First-principles data

Q: What does r²SCAN give for La₃Rh₄Ge₂ (C2/m)?
A: The energy above the ground-state hull is 68 meV atom⁻¹, the energy of cohesion is 5.45 eV atom⁻¹, the DOS(EF) is 0.48 per eV per atom, the unenhanced Sommerfeld coefficient γ is 10.26 mJ/(mol K²) and the mass per unit volume is 8.29 g/cm³.

Q: What does r²SCAN give for Sc₂Mg₃Ni₂ (Cmmm)?
A: The energy above the ground-state hull is 0.0 meV atom⁻¹, the energy of cohesion is 3.49 eV atom⁻¹, the DOS(EF) is 0.50 per eV per atom, the unenhanced Sommerfeld coefficient γ is 8.26 mJ/(mol K²) and the mass per unit volume is 3.48 g/cm³.

Task: estimate the r²SCAN result for Sc₂ZrPd₄Si₄ (Immm).
Answer: energy above the ground-state hull 7 meV atom⁻¹, energy of cohesion 5.39 eV atom⁻¹, DOS(EF) 0.59 per eV per atom, unenhanced Sommerfeld coefficient γ 15.4 mJ/(mol K²) and mass per unit volume 6.76 g/cm³

Q: What does r²SCAN give for ordered Hf₀.₅Zr₀.₅Pd (P4/mmm)?
A: The energy above the ground-state hull is 97 meV atom⁻¹, the energy of cohesion is 5.65 eV atom⁻¹, the DOS(EF) is 0.95 per eV per atom, the unenhanced Sommerfeld coefficient γ is 4.48 mJ/(mol K²), the mass per unit volume is 10.91 g/cm³ and the formation enthalpy with spin-orbit coupling is -0.586 eV atom⁻¹.

Q: What does r²SCAN give for Sc₂Hf₂N₃ (C2/m)?
A: The energy above the ground-state hull is 71 meV atom⁻¹, the energy of cohesion is 6.82 eV atom⁻¹, the DOS(EF) is 0.28 per eV per atom, the unenhanced Sommerfeld coefficient γ is 4.55 mJ/(mol K²), the mass per unit volume is 8.77 g/cm³ and the formation enthalpy with spin-orbit coupling is -1.792 eV atom⁻¹.

Q: What does r²SCAN give for Sr3MgIn (Cmcm)?
A: The energy above the ground-state hull is 45 meV atom⁻¹, the energy of cohesion is 2.16 eV atom⁻¹, the DOS(EF) is 0.66 per eV per atom, the unenhanced Sommerfeld coefficient γ is 7.80 mJ/(mol K²) and the mass per unit volume is 3.44 g/cm³.

Q: What does r²SCAN give for Pd₂Ag₂Ga₇ (C2/m)?
A: The energy above the ground-state hull is 85 meV atom⁻¹, the energy of cohesion is 3.25 eV atom⁻¹, the DOS(EF) is 0.27 per eV per atom, the unenhanced Sommerfeld coefficient γ is 7.0 mJ/(mol K²) and the mass per unit volume is 8.39 g/cm³.

Task: estimate the r²SCAN result for BaCo₂P₂ (I4/mmm).
Answer: energy above the ground-state hull 0.0 meV atom⁻¹, energy of cohesion 4.51 eV atom⁻¹, DOS(EF) 0.48 per eV per atom, unenhanced Sommerfeld coefficient γ 5.65 mJ/(mol K²) and mass per unit volume 5.90 g/cm³

Q: What does r²SCAN give for LaZrAs₂ (R-3m)?
A: The energy above the ground-state hull is 31 meV atom⁻¹, the energy of cohesion is 5.39 eV atom⁻¹, the DOS(EF) is 0.44 per eV per atom, the unenhanced Sommerfeld coefficient γ is 4.16 mJ/(mol K²) and the mass per unit volume is 6.48 g/cm³.

Q: What does r²SCAN give for Cr₅Te₆Se₂ (C2/m)?
A: The energy above the ground-state hull is 25 meV atom⁻¹, the energy of cohesion is 3.29 eV atom⁻¹, the DOS(EF) is 0.36 per eV per atom, the unenhanced Sommerfeld coefficient γ is 11.0 mJ/(mol K²), the mass per unit volume is 6.17 g/cm³ and the formation enthalpy with spin-orbit coupling is -0.514 eV atom⁻¹.

Q: What does r²SCAN give for Hf₅N₄ (I4/m)?
A: The energy above the ground-state hull is 43 meV atom⁻¹, the energy of cohesion is 7.37 eV atom⁻¹, the DOS(EF) is 0.44 per eV per atom, the unenhanced Sommerfeld coefficient γ is 9.27 mJ/(mol K²), the mass per unit volume is 13.62 g/cm³ and the formation enthalpy with spin-orbit coupling is -1.700 eV atom⁻¹.

Task: estimate the r²SCAN result for YZr3N4 (Cmmm).
Answer: energy above the ground-state hull 22 meV atom⁻¹, energy of cohesion 6.98 eV atom⁻¹, DOS(EF) 0.29 per eV per atom, unenhanced Sommerfeld coefficient γ 5.36 mJ/(mol K²) and mass per unit volume 6.91 g/cm³

Task: estimate the r²SCAN result for ScCoB₂ (Pnma).
Answer: energy above the ground-state hull 28 meV atom⁻¹, energy of cohesion 5.95 eV atom⁻¹, DOS(EF) 0.21 per eV per atom, unenhanced Sommerfeld coefficient γ 2.04 mJ/(mol K²) and mass per unit volume 5.20 g/cm³

Q: What does r²SCAN give for YHf2B6 (P6/mmm)?
A: The energy above the ground-state hull is 33 meV atom⁻¹, the energy of cohesion is 6.90 eV atom⁻¹, the DOS(EF) is 0.16 per eV per atom, the unenhanced Sommerfeld coefficient γ is 3.33 mJ/(mol K²), the mass per unit volume is 8.92 g/cm³ and the formation enthalpy with spin-orbit coupling is -0.897 eV atom⁻¹.

Q: What does r²SCAN give for Ti2Pd2Cu2GaAl (P-4m2)?
A: The energy above the ground-state hull is 19 meV atom⁻¹, the energy of cohesion is 4.50 eV atom⁻¹, the DOS(EF) is 0.44 per eV per atom, the unenhanced Sommerfeld coefficient γ is 8.32 mJ/(mol K²) and the mass per unit volume is 7.79 g/cm³.

Q: What does r2SCAN+rVV10 give for ZrVS₄ (C2/m)?
A: The energy above the ground-state hull is 114 meV atom⁻¹, the energy of cohesion is 5.21 eV atom⁻¹, the DOS(EF) is 0.29 per eV per atom, the unenhanced Sommerfeld coefficient γ is 4.08 mJ/(mol K²) and the mass per unit volume is 3.68 g/cm³.